Calculated properties

Q: What does r2SCAN-L give for Ge2Si in I4/mmm?
A: The volume of the unit cell (6 atoms) is 119.0 Å³.

Q: What does PET-OMat-S (machine-learned potential) give for MgCdSeTe in R3m?
A: The cell volume V (hexagonal axes) is 379.6 Å³ and the number of formula units Z is 3.

Task: estimate the r2SCAN+D3(BJ) result for C2H6Hg in P21/c.
Answer: unit-cell volume 191.3 Å³ and number of formula units Z 2

Q: What does MS-B86bl give for TaW2 in Fd-3m?
A: The volume of the unit cell (24 atoms) is 411.3 Å³.

Q: What does DFT-PBEsol give for MnSiN2 (manganese silicon nitride) in Pna21?
A: The unit cell volume is 166.4 Å³ and the number of formula units Z is 4.

Task: estimate the r2SCAN+rVV10 result for CrF3 (chromium trifluoride) in Fddd.
Answer: unit cell volume (64 atoms) 825.6 Å³ and volume per atom 12.90 Å³

Q: What does DFT (LDA) give for MgPdAs in F-43m?
A: The unit-cell volume (12 atoms) is 211.9 Å³.

Q: What does r2SCAN+U+rVV10 give for spinel tricobalt tetroxide?
A: The unit-cell volume (56 atoms) is 524.2 Å³.

Task: estimate the rVV10 result for Xe (xenon) in Fmmm.
Answer: volume of the conventional unit cell (8 atoms) 478.1 Å³ and volume per atom 59.76 Å³

Q: What does PET-OMAD-S (machine-learned potential) give for Sc5Ge3 in P63/mcm?
A: The cell volume V (Z = 2) is 312.7 Å³.

Q: What does DFT-PBE give for MnSb (manganese antimonide) in P63/mmc?
A: The unit-cell volume is 81.37 Å³ and the number of atoms in the cell is 4.

Task: estimate the DFT-PBEsol result for stannite Cu2HgSiTe4 in I-42m.
Answer: conventional cell volume 438.0 Å³ and number of atoms in the cell 16

Q: What does r2SCAN+rVV10 give for wolframite InTaO4 in P2/c?
A: The volume of the unit cell is 143.9 Å³ and the number of atoms in the cell is 12.

Task: estimate the DFT-r2SCAN result for Ti2SiGe in Pmc21.
Answer: volume of the conventional unit cell (8 atoms) 122.8 Å³ and volume per atom 15.35 Å³

Task: estimate the DFT (LDA) result for TaNb5W6 in Cm.
Answer: volume of the conventional unit cell 389.1 Å³, number of formula units Z 2 and volume per atom 16.21 Å³

Q: What does DFT-r2SCAN give for Rb3SbF6 in R3?
A: The cell volume V (hexagonal axes) is 617.9 Å³, the number of formula units Z is 3 and the volume per atom is 20.60 Å³.